First-principles data

Crystal & Symmetry & Functional & Result \\
\hline
YIn2GaO6 & R3 & PBE & unit cell volume (hexagonal axes, Z = 3) 379.6 Å³; volume per atom 12.65 Å³ \\
scheelite-type lanthanum orthoarsenate & - & MACE-MPA-0+D3(BJ) (machine-learned potential) & unit cell volume (24 atoms) 321.4 Å³ \\